Ag2Cr2O7 (P-1), (100) surface, ending in O over O and O by r²SCAN => specific surface energy 0.20 J m⁻²
Ni2CuAl3 (P3m1) by HSE06 => ΔE_f -0.23 eV per atom
MnAg3Br2F6 (C2/m) by r2SCAN+U => ⟨V_Bader⟩(Ag) 18.5 Å³, ⟨V_Bader⟩(Mn) 6.3 Å³, ⟨V_Bader⟩(Br) 27.8 Å³, ⟨V_Bader⟩(F) 13.8 Å³
InCaKCl6 (P-31c) by r2SCAN+rVV10 => energy above the hull (EAH) 9 meV atom⁻¹, cohesive energy per atom 3.62 eV per atom, ρ_calc 2.55 g/cm^3
ZnAu2CuMg2Sc2 (P-4m2) by r²SCAN => absorptive part of the interband relative permittivity at 3 eV 9.2, absorptive part of the interband relative permittivity at 5 eV 7.7
RhCo2Ni (P3m1) by SevenNet-0 (machine-learned potential) => G_VRH 58.13 GPa, VRH Young's modulus 160.3 GPa, C11 326.2 GPa, C12 214.0 GPa, C13 137.5 GPa, C33 350.9 GPa
Zn6BeTe7 (R3) by GGA-PBEsol (remark: without LO-TO splitting) => highest phonon wavenumber at q = 0 (without LO–TO splitting) 435 cm⁻¹
zinc-blende CdTe (F-43m) by LDA => calculated direct gap E_g,dir 0.646 eV; vs experiment: band gap = 1.5 eV (sphalerite, at Γ)
CmVO3 (Pnma) by r2SCAN+U => calculated minimum vertical gap between the valence and conduction bands 0.85 eV, calculated SOC-corrected band gap 0.77 eV
CuAu-ordered In0.5Ga0.5P (P-4m2), phosphorus on the indium site (PIn) by HSE06 => double donor level (2+/+) above E_v 1.06 eV, double donor level (2+/+) below E_c 0.70 eV, donor level (+/0) above E_v 1.10 eV, donor level (+/0) below E_c 0.66 eV, acceptor level (0/-) above E_v 1.74 eV, acceptor level (0/-) below E_c 0.02 eV
dihafnium sulfide (Hf2S) (P63/mmc), ε_[11-20] = +2.4%, uniaxial by r²SCAN => frequency of the lowest Γ-point optical mode (negative values denote imaginary frequencies) 78.32 cm⁻¹
PtCoLa3 (P21/c) by r²SCAN => N(E_F) including spin-orbit coupling 0.74 per eV per atom, E_coh (SOC) 4.74 eV per atom
ThTlF5 (P21/c) by r²SCAN => stiffness coefficient c46 -7.6 GPa
C17H12BrF5N2 (P1) by r2SCAN+rVV10 => CBM effective mass 7.20 m₀
Ga6Cu4La (P-6m2), neutral missing copper atom (VCu) (9-fold site), 33-atom supercell, elemental reference states by PET-OMat-S (machine-learned potential) => E_f 0.38 eV
In2ZnRh2 (Immm) by r²SCAN => N(E_F) 0.31 per eV per atom
ZrS3 (Cmcm), P on S's site, site 8g at 0.2 0.91 0.25, in the growth that favours it most by r2SCAN+rVV10 with HSE06 band edges => E_f(q = +3, E_F = E_VBM) 0.29 eV, E_f(q = +2, E_F = E_VBM) 0.50 eV, E_f(q = +1, E_F = E_VBM) 0.78 eV, E_f(q = 0, E_F = E_VBM) 1.50 eV, E_f(q = -1, E_F = E_VBM) 2.69 eV
L-Ta3LiO8, (001) surface plane, top layer O, then O by r²SCAN => shift of the outer O atoms toward the vacuum, relative to the slab midplane 0.02 angstrom
Gd2La2O3N (Pm) by SevenNet-l3i5 (machine-learned potential) => ΔE_f -2.55 eV per atom
CuCd2TeO6 (C2/m) by r²SCAN => CBM effective mass 0.92 m₀
tin diselenide (0001) (P-3m1)/arsenic telluride (100) (C2/m) junction by r2SCAN+rVV10 => work per unit area to separate the interface into two free surfaces 0.216 J m⁻², closest atomic contact across the interface 3.42 angstrom, interface dipole (ID) 0.626 eV
CrCa5N5 (C2/m) by r²SCAN => CBM effective mass 0.78 m₀
AgGa2Br8 (C2/m) by r2SCAN+rVV10 => energy separation to the next valence band of the same spin 0.15 eV
Cd2V2O7 (C2/m), at 300 K by r²SCAN => upper cut-off frequency enclosing 50% of the integrated spectral thermal conductivity κ(ω) for 100 nm grains 61 cm⁻¹, upper cut-off frequency enclosing 90% of the integrated spectral thermal conductivity κ(ω) for 100 nm grains 302 cm⁻¹
sodalite-type Al6Sr4O12Se by r²SCAN => ρ_calc 3.21 g/cm^3, energy above the lowest-energy combination of other phases 2 meV atom⁻¹, cohesive energy per atom 6.08 eV per atom
Nd2SiO4Se (Pbcm), at 300 K by r²SCAN => single-grain lattice thermal conductivity κ_l (a axis, 100 nm grain) 1.8 W/mK, lattice thermal conductivity κ_L of an individual 100 nm crystallite along the b axis 2.5 W/mK, κ_L along c in a single 100 nm grain 1.7 W/mK
tetragonal magnesium fluoride, (110) plane strained biaxially by +3% by CHGNet 0.3.0 (machine-learned potential) => strain energy 11.59 meV atom⁻¹, mean biaxial stress (tension positive) 5.157 GPa
Tm2BaSe4 (Pnma), at T = 600 K by r2SCAN+rVV10 => lattice component of thermal conductivity (κ_l) 1.4 W/mK, isotope-pure lattice thermal conductivity (LTC) 1.4 W/mK, lattice thermal conductivity κ_L for 100 nm grains 1.1 W/mK, thermal diffusivity of the lattice 0.92 mm²/s, isochoric heat capacity per unit volume 1.48 MJ/(m³ K), heat-capacity-weighted relative anharmonic linewidth (% of phonon frequency) 2.5
InAgCaF6 (P42nm), n-type conduction by HSE06 with spin–orbit coupling => S at carrier concentration 1e+18 cm⁻³ and T = 300 K -418 μV K⁻¹, S at carrier concentration 1e+19 cm⁻³ and T = 300 K -226 μV K⁻¹, S at carrier concentration 1e+20 cm⁻³ and T = 300 K -75 μV K⁻¹
Ga11AuBa (C2/m) by r²SCAN => absorptive part of the interband relative permittivity at 3 eV 12, absorptive part of the interband relative permittivity at 5 eV 2.9
ZnIr2RuMg2Y3 (Amm2) by r²SCAN => unscreened free-electron (Drude) plasma energy 2.94 eV, lowest unscreened intraband plasma energy over electric-field directions 2.74 eV, lowest plasmon excitation energy 13.44 eV, plasmonic figure of merit −ε′/ε″ at 633 nm 0.03, fraction of incident sunlight absorbed by an opaque specimen 40 %, T_vis of a 10 nm film 18 %
Rb2Hg3Sn2S8 (P21/c) by r2SCAN+rVV10 => shortest Hg–S distance 2.35 angstrom, shortest Sn–S distance 2.35 angstrom, shortest Rb–S distance 3.29 angstrom